| formula | space group | theory | result |
|---|---|---|---|
| PdCo | Cmmm | DFT-r2SCAN | interband ε2 (0.5 eV) 42; interband ε2 (0.75 eV) 36; interband ε2 (1 eV) 35; interband ε2 (1.25 eV) 35; interband ε2 (1.5 eV) 26; interband ε2 (2 eV) 23 |
| Ti2Pt9Al | P4/mmm | DFT-r2SCAN | interband ε2 (0.5 eV) 20; interband ε2 (0.75 eV) 34; interband ε2 (1 eV) 49; interband ε2 (1.25 eV) 36; interband ε2 (1.5 eV) 33; interband ε2 (2 eV) 40 |
| Pt4RhMo | C2/m | DFT-r2SCAN | interband ε2 (3 eV) 20; interband ε2 (5 eV) 6.8 |
| Pt5Ru3 | P4/mmm | DFT-r2SCAN | interband ε2 (0.5 eV) 217; interband ε2 (0.75 eV) 113; interband ε2 (1 eV) 81; interband ε2 (1.25 eV) 55; interband ε2 (1.5 eV) 42; interband ε2 (2 eV) 30 |
| Ga2Cu2Sc2La | R-3m | DFT-r2SCAN | interband ε2 (3 eV) 11; interband ε2 (5 eV) 8.6 |
| Al2InAuBa | I4mm | DFT-r2SCAN | interband ε2 (3 eV) 12; interband ε2 (5 eV) 5.3 |
| Pd5Te7 | C2/m | DFT-r2SCAN | interband ε2 (0.5 eV) 93; interband ε2 (0.75 eV) 70; interband ε2 (1 eV) 54; interband ε2 (1.25 eV) 43; interband ε2 (1.5 eV) 35; interband ε2 (2 eV) 18 |
| RhNi6W | I4/mmm | DFT-r2SCAN | interband ε2 (3 eV) 21; interband ε2 (5 eV) 6.8 |
| Sn3Ge | P-4m2 | DFT-r2SCAN | interband ε2 (3 eV) 21; interband ε2 (5 eV) 7.9 |
| V4GaC2As | P-6m2 | DFT-r2SCAN | interband ε2 (3 eV) 14; interband ε2 (5 eV) 14 |
| Pt5CaGe2 | Immm | DFT-r2SCAN | interband ε2 (0.5 eV) 47; interband ε2 (0.75 eV) 43; interband ε2 (1 eV) 36; interband ε2 (1.25 eV) 31; interband ε2 (1.5 eV) 25; interband ε2 (2 eV) 21 |
| AlZnMn4C2 | P-6m2 | DFT-r2SCAN | interband ε2 (3 eV) 14; interband ε2 (5 eV) 12 |
| Ni2MgGe2 | I4/mmm | DFT-r2SCAN | interband ε2 (0.5 eV) 55; interband ε2 (0.75 eV) 39; interband ε2 (1 eV) 35; interband ε2 (1.25 eV) 29; interband ε2 (1.5 eV) 19; interband ε2 (2 eV) 12 |
| Ga2Cu5Y | Immm | DFT-r2SCAN | interband ε2 (3 eV) 7.5; interband ε2 (5 eV) 7.5 |
| MgZn7 | Fm-3m | DFT-r2SCAN | interband ε2 (3 eV) 6.8; interband ε2 (5 eV) 1.6 |
| Al8Cu4Ho | I4/mmm | DFT-r2SCAN | interband ε2 (0.5 eV) 78; interband ε2 (0.75 eV) 77; interband ε2 (1 eV) 53; interband ε2 (1.25 eV) 50; interband ε2 (1.5 eV) 40; interband ε2 (2 eV) 33 |
| Cu2YNaP2 | P-3m1 | DFT-r2SCAN | interband ε2 (0.5 eV) 0.28; interband ε2 (0.75 eV) 0.81; interband ε2 (1 eV) 0.83; interband ε2 (1.25 eV) 1.3; interband ε2 (1.5 eV) 4.9; interband ε2 (2 eV) 16 |
| TiPd2Te3 | P21/m | r2SCAN+rVV10 | interband ε2 (3 eV) 11; interband ε2 (5 eV) 6.4 |
| Zn3Ir2Ca3 | Cmcm | DFT-r2SCAN | interband ε2 (0.5 eV) 46; interband ε2 (0.75 eV) 38; interband ε2 (1 eV) 30; interband ε2 (1.25 eV) 28; interband ε2 (1.5 eV) 25; interband ε2 (2 eV) 17 |
| Cu3Pd9B5 | P-62m | DFT-r2SCAN | interband ε2 (0.5 eV) 47; interband ε2 (0.75 eV) 48; interband ε2 (1 eV) 44; interband ε2 (1.25 eV) 49; interband ε2 (1.5 eV) 27; interband ε2 (2 eV) 22 |
| AlIn4Ag15 | P4/mmm | DFT-r2SCAN | interband ε2 (0.5 eV) 24; interband ε2 (0.75 eV) 31; interband ε2 (1 eV) 16; interband ε2 (1.25 eV) 14; interband ε2 (1.5 eV) 17; interband ε2 (2 eV) 7.0 |
| RhPt3Ga2 | Pmc21 | DFT-r2SCAN | interband ε2 (3 eV) 13; interband ε2 (5 eV) 7.6 |
| ScY3Ca4Se8 | R-3m | DFT-r2SCAN | interband ε2 (3 eV) 0.69; interband ε2 (5 eV) 5.9 |
| Ti3ZrAs4 | P3m1 | DFT-r2SCAN | interband ε2 (3 eV) 13; interband ε2 (5 eV) 8.9 |